Computed values

Within r²SCAN+U, quasi-harmonic to first order, at constant pressure, with the electrons' part, if any, inverse trirutile Cr2MoO6 is found to have an isobaric heat capacity Cp at room temperature from r2SCAN with a Hubbard U correction of 162.9 J/(mol K). the Ca-Cu-In compound Ca4CuIn3 in P4/mmm, #123 was studied in r²SCAN, where its convex hull distance ΔE_hull equals 62 meV per atom, its E_coh per atom equals 2.85 eV/atom, its DOS at the Fermi level equals 0.51 per eV per atom, its bare Sommerfeld coefficient equals 9.68 mJ/(mol K²) and its mass per unit volume equals 4.41 g/cm^3. Within r²SCAN, lacunar spinel GeV4S8 is found to have a vibrational contribution to the entropy at 50 K of 16 J/(mol K), a vibrational contribution to the entropy at 100 K of 74 J/(mol K), a vibrational contribution to the entropy at 200 K of 208 J/(mol K), a vibrational contribution to the entropy at 298 K of 315 J/(mol K), a vibrational contribution to the entropy at 600 K of 526 J/(mol K) and a vibrational contribution to the entropy at 1000 K of 688 J/(mol K). Within r²SCAN+rVV10, K2MoS4 (potassium molybdenum sulfide) in Pnma, #62 is found to have a constant-volume heat capacity at 50 K of 67.9 J/(mol K), a constant-volume heat capacity at 100 K of 112.0 J/(mol K), a constant-volume heat capacity at 200 K of 144.9 J/(mol K), a constant-volume heat capacity at 298 K of 158.2 J/(mol K), a constant-volume heat capacity at 600 K of 170.1 J/(mol K) and a constant-volume heat capacity at 1000 K of 172.9 J/(mol K). HfTaCoSi2 in I-4m2 was studied in PBEsol+DMFT, where its electronic specific heat coefficient Cel/T equals 24.865 mJ/(mol K²). The (110) surface of NbRuCu in I4mm (9.1 Å film) was studied in PBEsol+DMFT, where its electronic specific heat coefficient Cel/T equals 5.550 mJ/(mol K²). Within r²SCAN+DMFT at 600 K with a fixed double counting, the Mg-Co-Ni compound Mg4CoNi in F-43m, #216 (double counting: fixed, bands: r2scan, kelvin: 600) is found to have a magnetic-ion share of the DMFT DOS at the gap edge where that share is smaller (0 if gapless or if a wide band sets the gap) of 0.00 % and an electronic heat capacity coefficient by DMFT of 15.6 mJ/(mol K²). titanite-type CaSi2O5 in C2/c, #15 was studied in r²SCAN, where its constant-volume heat capacity at 50 K equals 7.2 J/(mol K), its constant-volume heat capacity at 100 K equals 33.6 J/(mol K), its constant-volume heat capacity at 200 K equals 89.6 J/(mol K), its constant-volume heat capacity at 298 K equals 126.4 J/(mol K), its constant-volume heat capacity at 600 K equals 173.6 J/(mol K) and its constant-volume heat capacity at 1000 K equals 188.8 J/(mol K).